DFT results

compound	space group	case	theory	remark	result
Ga4AlBN6	#146	+1% uniaxial strain along [0001]	r2SCAN meta-GGA	-	lowest zone-centre optic mode frequency (negative when imaginary) 165.0 cm⁻¹; mean electronic dielectric constant ε∞ 5.192; zero-frequency electronic refractive index (directional average) 2.279; birefringence n∥ − n⊥ relative to the optic axis 0.075
FeMo6Se8	P1	-	r2SCAN meta-GGA	-	electron eff. mass (21° off the (100) normal) 1.3 m_e; electron effective mass at 20° from the c axis 6.5 m_e; electron effective mass m* along a direction tilted 4° from the reciprocal axis b* 17 m_e
Sr2Au2Bi(010) slab	#65	a half layer of Bi termination above Sr	r²SCAN+rVV10	-	shift of the outer Bi atoms toward the vacuum, relative to the slab midplane -0.15 Å
ZrNiSb	#62	-	r2SCAN meta-GGA	metallic, and in good metals electrons carry most of the heat	Pugh's ductility index (B/G) 2.46; longitudinal speed of sound 5.15 km/s; transverse elastic wave velocity vt 2.64 km/s; average speed of sound 2.96 km/s; Debye temperature θD 338 K; minimum lattice thermal conductivity 0.85 W/(m K)
V3Ru4Ga	#47	-	r2SCAN meta-GGA	-	volume per atom 13.4 Å3/atom
K3DySi2O7	#193	-	r2SCAN meta-GGA	-	electron density-of-states effective mass 0.57 m_e; Nc at 300 K 1.1e+19 per cm³; energy of the next conduction band above the lowest one 0.53 eV; hole mass 2.2 m_e; density of states effective mass of holes 2.5 m_e; valence band effective density of states Nv at 300 K 1e+20 per cm³
Be12SiB6	#156	-	r2SCAN meta-GGA	-	minimum plasma frequency over polarization directions 1.97 eV; median-to-maximum ratio of the plasma frequencies along the three principal axes 1; solar-weighted absorptance of a planar surface 51 %; daylight transmittance at a film thickness of 10 nm 67 %; plasmonic figure of merit −ε′/ε″ at 633 nm 0.00; spectral reflectance at 633 nm 26 %
Ag4HgGe2S7	Cc	S vacancy, site 4a at 0.39 0.19 0.61	HSE06 hybrid DFT	further charges may be stable	(+2/0) defect level above the top of the valence band 0.49 eV; (+2/0) defect level below the bottom of the conduction band 1.14 eV
HfNiPdZn	F-43m	-	r2SCAN meta-GGA	-	shear elastic modulus 37.2 GPa; modulus of elasticity 104 GPa; Poisson ratio (ν) 0.40; mass density 11.4 g cm⁻³; hydrostatic bulk modulus 166 GPa; universal anisotropy index A^U 1.7
In4(P2S6)3	P21/c	(101) surface, ending in 2 S (out of In2P2S6) over PS3 (out of InP2S6), InPS3 (out of InP2S6), In2P2S4 (out of In2P2S6) and InP2S6, from the bulk band edges	r²SCAN+rVV10	-	surface electron affinity χ 4.57 eV
NaNd5Se8	#82	-	r²SCAN+rVV10	-	volume per atom 25.2 Å3/atom
Na2Al2SeS3	#1	-	HSE06 hybrid DFT	-	formation energy from the elements -1.29 eV atom⁻¹
amorphous 57.1SiO2-24La2O3-13TiO2-5.8Al2O3 (mol%)	-	-	r2SCAN meta-GGA	a learned potential made the glass	formation energy E_f -3.292 eV atom⁻¹
Li5VCl8	#65	-	r²SCAN+U	-	hole effective mass along [100] 20 m_e; effective mass of holes in the c direction 38 m_e
ScInS3	R-3	-	r²SCAN+rVV10	-	formation energy from the elements -1.46 eV atom⁻¹
BaMnCoP2	#119	-	r2SCAN meta-GGA	-	volume per atom 19.2 Å3/atom
In4GaPAs4	#160	-	DFT (PBEsol)	-	lowest zone-centre optic mode frequency (negative when imaginary) 32.45 cm⁻¹
Na3Tm2BiSe6	#12	-	r²SCAN+rVV10	-	electron density-of-states effective mass 1.1 m_e; Nc at 300 K 3e+19 per cm³; energy of the next conduction band above the lowest one 0.08 eV; hole mass 1.3 m_e; density of states effective mass of holes 5.0 m_e; valence band effective density of states Nv at 300 K 2.8e+20 per cm³
Sr4SnBi	#123	-	r2SCAN meta-GGA	-	shear elastic modulus 16.0 GPa; modulus of elasticity 40.1 GPa; Poisson ratio (ν) 0.25; mass density 4.43 g cm⁻³; hydrostatic bulk modulus 27.0 GPa; universal anisotropy index A^U 0.51
Nd5As2O10Cl	#12	-	r2SCAN meta-GGA	-	CBM effective mass 0.83 m_e
Ag3TlGa2Te6	#82	-	PET-OMAD-S (machine-learned potential)	-	lowest zone-centre optic mode frequency (negative when imaginary) 26.18 cm⁻¹
BaSrBiSbO6	#146	-	PET-OMat-S (machine-learned potential)	-	lowest zone-centre optic mode frequency (negative when imaginary) 90.41 cm⁻¹
Cu2ZnSi0.625Sn0.375S4	#31	random solid solution	r2SCAN meta-GGA	-	formation energy from the elements -0.63 eV atom⁻¹
Ce2(SeO3)3	#62	-	r²SCAN+U	-	ΔE_hull 0.0 meV/atom; mass density 5.20 g cm⁻³
NiSO3·6H2O	#146	-	r²SCAN+U+rVV10	-	magnetic polarization J 0.12 T
In0.125Ga0.875N–In0.25Al0.75N heterointerface on GaN(10−10)	-	-	HSE06 + spin-orbit coupling	-	calculated band gap of In0.125Ga0.875N 2.769 eV; calculated band gap of In0.25Al0.75N 3.597 eV
La2MgPtO6	P21/c	-	r2SCAN meta-GGA	-	elastic modulus c11 260 GPa; elastic modulus c12 135 GPa; elastic modulus c13 115 GPa; elastic modulus c22 206 GPa; elastic modulus c23 93.8 GPa; elastic modulus c33 284 GPa
USb2O6	#12	freestanding sheet, 2 layers	r²SCAN+D4	-	calculated band gap 1.86 eV
γ-NaAlO2	-	at 600 K	r2SCAN meta-GGA	-	κL,a 2.4 W/(m K); κph ∥ b 2.4 W/(m K); lattice part of the thermal conductivity along c 3.5 W/(m K)
YCoF7	#14	-	r²SCAN+U shifted to the HSE06 gap	-	refractive index extrapolated to infinite wavelength 1.69; high-frequency dielectric constant ε∞ 2.86; real refractive index (589 nm) 1.74; optical anisotropy Δn in the long-wavelength limit 0.034; Δn(589 nm) 0.041; V-number 20
HfZr3Co2	#42	-	r²SCAN + spin-orbit coupling	-	MCA constant 0.076 MJ/m³; magnetocrystalline energy 0.026 meV per magnetic atom
FeGa2S4	P-3m1	-	r²SCAN+rVV10 and PBEsol+U	-	largest ωLO among the polar modes 421 cm⁻¹